r²SCAN+D4 run on Pt₂GaGeSe₈ (#12) finished: volume of the conventional unit cell = 507.4 Å³, number of formula units Z = 2, volume per atom = 21.14 Å³
GFN1-xTB (tight binding) run on In₄PAs₂Sb (#25) finished: conventional cell volume = 232.3 Å³, number of formula units Z = 1
LAK run on tetragonal TlSe (I4/mcm) finished: unit cell volume (16 atoms) = 512.6 Å³
r²SCAN run on YMg₃Bi₃ (#160) finished: conventional cell volume (hexagonal axes) = 657.9 Å³, number of formula units Z = 3
GGA-PBEsol run on Ni3Co2Cu (P-3m1) finished: unit cell volume = 63.88 Å³, number of atoms in the cell = 6, volume per atom = 10.65 Å³
rev-vdW-DF2 run on N2S3O (Cc) finished: unit cell volume (Z = 4) = 435.3 Å³
HISS+SOC run on Ba2IrO4 (I4/mmm) finished: cell volume V = 211.8 Å³, number of atoms in the cell = 14
r²SCAN run on GeS₂ (#115) finished: conventional cell volume = 71.61 Å³, number of formula units Z = 1, volume per atom = 23.87 Å³
r²SCAN+SOC run on W₂IrPt (#65) finished: unit cell volume (8 atoms) = 120.4 Å³, volume per atom = 15.05 Å³
HSE06 run on AlZn3 (R-3m) (remark: doubtful: it relaxed to a cell whose proportions differ from the given one's by over 8%) finished: conventional cell volume (hexagonal axes) = 189.0 Å³, number of atoms in the cell = 12
GGA-PBE run on α-Ca finished: unit-cell volume = 168.8 Å³, number of atoms in the cell = 4, volume per atom = 42.20 Å³
r²SCAN+rVV10 run on AgTcCl₄ (#2) finished: unit cell volume (12 atoms) = 278.9 Å³, volume per atom = 23.24 Å³